DFT results

- Sr2UNpN6 (C2/m, no. 12): DFT (r2SCAN) plasma energy 2.66 eV, Fermi velocity vF (rms) 2.91 ×10⁵ m/s, product of electrical resistivity ρ and carrier mean free path λ 21.3 ×10⁻¹⁶ Ω m², lowest plasma frequency ωp 1.96 eV, largest principal value of ωp 2.98 eV, resistivity–mean free path product along the best axis 18.3 ×10⁻¹⁶ Ω m²
- TiRh5In4 (P4/mmm): DFT (r2SCAN) plasma energy 3.54 eV, Fermi velocity vF (rms) 3.98 ×10⁵ m/s, product of electrical resistivity ρ and carrier mean free path λ 17.6 ×10⁻¹⁶ Ω m², lowest plasma frequency ωp 3.19 eV, largest principal value of ωp 4.16 eV, resistivity–mean free path product along the best axis 13.7 ×10⁻¹⁶ Ω m²
- Mg2Ag2Al (Immm, no. 71): DFT (r2SCAN) plasma energy 6.53 eV, Fermi velocity vF (rms) 10.5 ×10⁵ m/s, product of electrical resistivity ρ and carrier mean free path λ 12.9 ×10⁻¹⁶ Ω m², lowest plasma frequency ωp 5.13 eV, largest principal value of ωp 7.97 eV, resistivity–mean free path product along the best axis 9.27 ×10⁻¹⁶ Ω m²
- Gd2HgPb3 (Cmmm, no. 65): DFT (r2SCAN) plasma energy 4.10 eV, Fermi velocity vF (rms) 6.05 ×10⁵ m/s, product of electrical resistivity ρ and carrier mean free path λ 19.1 ×10⁻¹⁶ Ω m², lowest plasma frequency ωp 3.64 eV, largest principal value of ωp 4.42 eV, resistivity–mean free path product along the best axis 15.3 ×10⁻¹⁶ Ω m²